| Crystal | Space group | Case | Method | Electronic heat capacity coefficient [mJ/(mol K²)] |
|---|---|---|---|---|
| Ta₂Mo(1 1 0) surface | I4/mmm, #139 | thickness t = 6.8 Å | PBEsol+DMFT | 6.855 |